| Formula | Symmetry | Case | Functional | Remark | Result |
|---|---|---|---|---|---|
| Tl3Ca on a-Al2O3 | - | - | r²SCAN | a learned potential made the glass | electrode work function (WF) after interface cleavage 2.817 eV; unrelaxed W_sep 1.563 J/m² |
| LiY2RuO6 | C2/m, no. 12 | under 10 GPa | r²SCAN | - | highest spin magnetic moment among all atomic sites 2.028 Bohr magnetons |
| defect chalcopyrite HgAl2S4 | - | - | r²SCAN+rVV10 | - | shear modulus 23 GPa; modulus of elasticity 60 GPa |
| YbB2O4Cl | P-1 | - | HSE | - | calculated lowest direct bandgap 3.02 eV |
| NaAc3GeS3 | Pm-3m, no. 221 | - | r²SCAN | - | calculated bandgap 0.0 eV |
| InHf3F15 | R-3c, no. 167 | - | r²SCAN | - | elastic stiffness C11 159 GPa; elastic stiffness C12 59.5 GPa; elastic stiffness C13 80.1 GPa; elastic stiffness C33 203 GPa; elastic stiffness C44 93.3 GPa; elastic stiffness C14 42.9 GPa |
| ZrIr6Al | P4/mmm, no. 123 | - | r²SCAN+SOC | - | formation enthalpy -0.6 eV per atom |
| bixbyite In2O3 | Ia-3 | C on O's site next to C on O's site | HSE | C_O–C_O(+8) is lower with its parts further apart; C_O–C_O(+8) may not be converged; the host may rearrange around C_O(+4); a level of C_O–C_O may be missing | binding energy of the complex for C_{O} (q = +4) + C_{O} (q = +4) ⇌ (C_{O}-C_{O}) (q = +8) (positive if bound) -4.22 eV |
| MnZr4Te8 | C2/m, no. 12 | - | r²SCAN+rVV10 | - | DOS(E_F) 0.34 per eV per atom |
| LaTaGe3 | P6_3/mmc, no. 194 | - | r²SCAN | - | B_0 112 GPa |
| RuSi3 on a-HfSiO4 | - | - | r²SCAN | a learned potential made the glass; this method failed a lab check: effective work function on HfO₂ | effective work function (EWF) 4.43 eV |
| Mg5Pd2In4 | Pbam, no. 55 | - | r²SCAN | - | plasma frequency anisotropy ω_p,mid/ω_p,max along the principal axes 0.83; solar absorptance of a flat surface 20 %; visible light transmittance of a film 10 nm thick 20 %; plasmonic quality factor −ε_1/ε_2 at 633 nm 1.10; R(633 nm) 78 %; reflectance contrast between polarisations at 633 nm 21 points |
| HfZrTiSe6 | P312, no. 149 | under 0.5 GPa | r²SCAN+D3(BJ) | without LO-TO splitting | top zone-centre optical mode 263 cm⁻¹ |
| Zr2RhZn | P4/mmm, no. 123 | - | r²SCAN | - | shear modulus 35.9 GPa; modulus of elasticity 99.1 GPa; Poisson's ratio ν 0.38; crystal density 8.09 g/cm³; inverse volume compressibility 140 GPa; A^U 0.31 |
| Ni4Rh | I4/mmm, no. 139 | - | r²SCAN | - | shear modulus 110 GPa; modulus of elasticity 285 GPa; Poisson's ratio ν 0.29; crystal density 9.90 g/cm³; inverse volume compressibility 224 GPa; A^U 0.65 |
| TiVMoCo | F-43m | (110) surface, 4.2 Å film | HISS | - | mean density of states in a window of roughly ±0.2 eV centred on E_F 0.632 states/eV per atom |
| La3Sc | I4/mmm, no. 139 | - | r²SCAN | - | average QTAIM charge of La -0.03 e; average QTAIM charge of Sc 0.09 e |
| Hf5CN4 | C2/m | (100) surface, 18.5 Å film | r²SCAN | - | average nearest-neighbour interatomic distance 2.200 Å; film thickness measured between the outermost atomic centers 17.32 Å; min. internuclear distance 2.018 Å |
| MgYZn2In | F222, no. 22 | - | r²SCAN | - | mean density of states in a window of roughly ±0.4 eV centred on E_F 0.431 states/eV per atom; maximum zone-centre phonon frequency ω_max of the modelled cell 281.6 cm⁻¹ |
| Ru2PdAl3 | Cmmm, no. 65 | - | r²SCAN-L | - | mean density of states in a window of roughly ±0.2 eV centred on E_F 0.212 states/eV per atom |
| YbAl2Si2 | P-3m1, no. 164 | - | r²SCAN | - | B_0 70 GPa |
| TaMoS2Te2 | Pm, no. 6 | - | r²SCAN+rVV10 | - | V/N 23 Å³/atom |
| monostrontium ruthenate | I4/mcm, no. 140 | Y_{Ru}, on 1 of 8 sublattice sites | HSE | - | mean density of states in a window of roughly ±0.4 eV centred on E_F 0.063 states/eV per atom; spin polarization near the Fermi level -99.59 %; cell spin magnetic moment 15 Bohr magnetons; highest spin magnetic moment among all atomic sites 1.651 Bohr magnetons |
| Sr3Fe2Nb4O11 | P4/mmm | - | r²SCAN | - | calculated bandgap 0.0 eV |